compound; space group; theory; result
trigonal Se3Sn2Sr; No. 164; GGA-PBEsol; cell volume V (Z = 1) 167.4 Å³
rhombohedral Cd2Mg3S3Se2; No. 160; PET-OMAD-S (machine-learned potential); "cell volume V (hexagonal axes) 743.2 Å³; number of formula units Z 3"
tetragonal HfO5W; No. 107; SevenNet-0+D3(BJ) (machine-learned potential); "cell volume V (14 atoms) 273.8 Å³; volume per atom 19.56 Å³"
hexagonal AlB2 (aluminium diboride); No. 191; r2SCAN meta-GGA; "cell volume V (Z = 1) 25.47 Å³; volume per atom 8.490 Å³"
monoclinic NiPtY2; No. 11; r2SCAN meta-GGA; "cell volume V 169.6 Å³; number of atoms in the cell 8; volume per atom 21.20 Å³"
NiAs-type ZrTe; P63/mmc; MACE-MPA-0 (machine-learned potential); "cell volume V 96.03 Å³; number of formula units Z 2; volume per atom 24.01 Å³"
tetragonal In2Mg2Pd; No. 141; r2SCAN meta-GGA; cell volume V (20 atoms) 434.4 Å³
monoclinic Mo2S3Te; No. 6; optPBE-vdW; "cell volume V 125.4 Å³; number of formula units Z 1; volume per atom 20.91 Å³"
monoclinic Cd4Se3Te3Zn2; No. 8; GGA-PBEsol; "cell volume V 694.3 Å³; number of formula units Z 2"
cubic RhTeY; No. 216; r2SCAN+rVV10; "cell volume V 271.6 Å³; number of formula units Z 4"
orthorhombic C4LuMn4Sc; No. 22; HSE06 hybrid DFT; "cell volume V (Z = 4) 426.5 Å³; volume per atom 10.66 Å³"
Ca2PdSe; R-3m; vdW-DF2; "cell volume V (hexagonal axes, 12 atoms) 332.8 Å³; volume per atom 27.73 Å³"